First-principles data

We ran PBEsol on MgAl3 (Cmmm) and found that its unit cell volume (8 atoms) is 140.2 Å³.

We ran LDA on rock-salt lutetium bismuthide and found that its unit cell volume is 222.6 Å³, its number of atoms in the cell is 8 and its volume per atom is 27.82 Å³.

When Al2 Ni1 Ru1 (Fm-3m) is calculated with PBEsol, the unit cell volume is 199.2 Å³ and the number of formula units Z is 4.

When Nb2 Re1 S6 (Cm) is calculated with rVV10, the unit cell volume (Z = 2) is 343.8 Å³ and the volume per atom is 19.10 Å³.

We ran HSEsol on In1 La1 Se2 (Fm-3m) and found that its unit cell volume is 401.0 Å³ and its number of formula units Z is 4.

When Au3SF2 (Immm) is calculated with vdW-DF3-opt1, the unit cell volume (Z = 2) is 201.4 Å³ and the volume per atom is 16.78 Å³.

When Mg3La3Au2In (P-62m) is calculated with MACE-MPA-0 (machine-learned potential), the unit cell volume (9 atoms) is 237.0 Å³.

When cadmium telluromolybdate (P-421m) is calculated with PBE+D3 (remark: D3 may have made this false), the unit cell volume is 255.1 Å³ and the number of atoms in the cell is 18.

We ran LDA on TaMoCo4Ni2 (Amm2) and found that its unit cell volume is 178.1 Å³ and its number of formula units Z is 2.

When Fe1 Mg5 Pd4 (P4/mmm) is calculated with MACE-MPA-0 (machine-learned potential) (remark: doubtful: it relaxed to a cell whose proportions differ from the given one's by over 8%), the unit cell volume is 158.8 Å³ and the number of atoms in the cell is 10.

When AgMg2GaSe4 (Pmn21) is calculated with r2SCAN+rVV10, the unit cell volume is 405.3 Å³ and the number of atoms in the cell is 16.

When Li2Cr(CO3)(PO4) (P21) is calculated with r2SCAN+U, the unit cell volume (Z = 2) is 256.8 Å³.

When La1 Rh1 Si1 (P4/nmm) is calculated with r2SCAN, the unit cell volume (6 atoms) is 132.3 Å³.

We ran r2SCAN on Ag1 O1 Te1 Y1 (R-3m) and found that its unit cell volume (hexagonal axes) is 501.9 Å³ and its number of atoms in the cell is 24.

We ran PBE+D3(BJ) on As1 Sb1 Se2 Te1 (R3m) and found that its unit cell volume (hexagonal axes) is 385.4 Å³, its number of formula units Z is 3 and its volume per atom is 25.69 Å³.

When Au2 Ir2 Ni1 (R-3m) is calculated with r2SCAN, the unit cell volume (hexagonal axes) is 223.8 Å³ and the number of formula units Z is 3.